Calculated properties

Calculations on Sr4FeOsO8 (space group Cmmm) with r2SCAN+U yield a field gradient Vzz (Fe) of -4.81 ×10²¹ V/m² and a field gradient's asymmetry (Fe) of 0.03. Calculations on La$_2$Rh$_4$AuAs$_3$ (space group P$\bar{4}$m2) with DFT (r2SCAN) yield a field gradient Vzz (La) of 2.74 ×10²¹ V/m², a quadrupole coupling size (La) of 13.7 MHz and a highest NQR line (La) of 2.91 MHz. Calculations on Y$_{12}$ScC$_7$ (space group R$\bar{3}$) with DFT (r2SCAN) yield a field gradient Vzz (Sc) of -0.21 ×10²¹ V/m², a field gradient's asymmetry (Sc) of 0.00, a quadrupole coupling size (Sc) of 1.10 MHz and a highest NQR line (Sc) of 0.236 MHz. With DFT (r2SCAN), we obtain for CaBi2Ta2O9 (space group Cmc21) a field gradient Vzz (Ca) of -1.73 ×10²¹ V/m², a field gradient's asymmetry (Ca) of 0.21, a quadrupole coupling size (Ca) of 1.71 MHz, a highest NQR line (Ca) of 0.365 MHz, a field gradient Vzz (Bi) of -44.1 ×10²¹ V/m² and a field gradient's asymmetry (Bi) of 0.48. With DFT (r2SCAN), we obtain for ordered Sr$_{0.5}$Ca$_{0.5}$ZnSi (space group P$\bar{3}$m1) a field gradient Vzz (Si) of -0.26 ×10²¹ V/m² and a field gradient's asymmetry (Si) of 0.00. Calculations on SrNiCuGa (space group R3m) with DFT (r2SCAN) yield a field gradient Vzz (Sr) of -8.65 ×10²¹ V/m², a field gradient's asymmetry (Sr) of 0.00, a quadrupole coupling size (Sr) of 63.8 MHz, a highest NQR line (Sr) of 10.6 MHz, a field gradient Vzz (Ni) of 4.23 ×10²¹ V/m² and a field gradient's asymmetry (Ni) of 0.00. With DFT (r2SCAN), we obtain for CeNiGe (space group P6$_3$/mmc) a field gradient Vzz (Ni) of 6.56 ×10²¹ V/m², a field gradient's asymmetry (Ni) of 0.02, a quadrupole coupling size (Ni) of 25.7 MHz, a highest NQR line (Ni) of 12.8 MHz, a field gradient Vzz (Ge) of 2.08 ×10²¹ V/m² and a field gradient's asymmetry (Ge) of 0.07. With DFT (r2SCAN), we obtain for CoPd$_2$Cu (space group R$\bar{3}$m) a field gradient Vzz (Co) of 1.27 ×10²¹ V/m², a field gradient's asymmetry (Co) of 0.00, a quadrupole coupling size (Co) of 12.9 MHz, a highest NQR line (Co) of 2.76 MHz, a field gradient Vzz (Pd) of 5.19 ×10²¹ V/m² and a field gradient's asymmetry (Pd) of 0.00. Calculations on KNaThCl$_6$ (space group P$\bar{3}$1c) with r2SCAN+rVV10 yield a field gradient Vzz (K) of 0.23 ×10²¹ V/m², a field gradient's asymmetry (K) of 0.00, a quadrupole coupling size (K) of 0.337 MHz, a highest NQR line (K) of 0.168 MHz, a field gradient Vzz (Na) of 0.061 ×10²¹ V/m² and a field gradient's asymmetry (Na) of 0.00. Calculations on CaAg2GeSe4 (space group Pmn21) with r2SCAN+rVV10 yield a field gradient Vzz (Ag) of -4.77 ×10²¹ V/m², a field gradient's asymmetry (Ag) of 0.91, a field gradient Vzz (Ca) of -2.09 ×10²¹ V/m², a field gradient's asymmetry (Ca) of 0.74, a quadrupole coupling size (Ca) of 2.06 MHz and a highest NQR line (Ca) of 0.416 MHz. Calculations on TlCuSbTe$_3$ (space group P2$_1$/m) with r2SCAN+rVV10 yield a field gradient Vzz (Sb) of 2.54 ×10²¹ V/m², a field gradient's asymmetry (Sb) of 0.25, a quadrupole coupling size (Sb) of 33.4 MHz and a highest NQR line (Sb) of 9.90 MHz. Calculations on ordered W$_{0.5}$Mo$_{0.5}$C (space group Imm2) with DFT (r2SCAN) yield a field gradient Vzz (W) of 10.7 ×10²¹ V/m², a field gradient's asymmetry (W) of 0.33, a field gradient Vzz (Mo) of -4.04 ×10²¹ V/m², a field gradient's asymmetry (Mo) of 0.62, a quadrupole coupling size (Mo) of 2.15 MHz and a highest NQR line (Mo) of 0.605 MHz.